Crystal	Space group	Method	Result
tetragonal Ni$_3$Cu$_2$ intermetallic	I4/mmm, no. 139	r2SCAN	conventional cell volume (Z = 6) 326.1 Å³
zinc-blende SiGe	-	LDA	volume of the unit cell 169.4 Å³; number of formula units Z 4; volume per atom 21.17 Å³
orthorhombic WAsO$_4$	Pna2$_1$, no. 33	r2SCAN+rVV10	cell volume V (Z = 4) 309.6 Å³
rhombohedral ordered Ge$_{0.7}$Si$_{0.3}$	R3m, no. 160	GFN1-xTB (tight binding)	cell volume (hexagonal axes) 707.0 Å³; number of atoms in the cell 30
monoclinic Hf$_2$Sn$_2$S$_3$Se$_5$	Cm, no. 8	PBE+D3(BJ)	unit-cell volume 578.9 Å³; number of atoms in the cell 24
rhombohedral SiBrF$_3$	R3m, no. 160	HSE06	cell volume V (hexagonal axes, Z = 3) 480.1 Å³
Pd2AuSn2	P3m1	PBEsol	unit cell volume 95.80 Å³; number of formula units Z 1
Cu3Au-type ZrPt$_3$	-	r2SCAN	cell volume V 65.07 Å³; number of atoms in the cell 4
monoclinic Cs$_4$LiInSn$_3$ intermetallic	Cc, no. 9	r2SCAN	unit cell volume (Z = 4) 1602 Å³
cubic barium protactinium tungsten oxide (Ba$_2$PaWO$_6$)	Fm-3m, no. 225	r2SCAN+U	cell volume V 628.4 Å³; number of atoms in the cell 40
monoclinic C$_{16}$H$_{12}$CoO$_6$	P2$_1$/c, no. 14	r2SCAN+rVV10	conventional cell volume 657.3 Å³; number of atoms in the cell 70
rhombohedral K$_4$Ge$_2$Os$_2$O$_{11}$	R-3m, no. 166	r2SCAN	cell volume (hexagonal axes) 772.9 Å³; number of formula units Z 3; volume per atom 13.56 Å³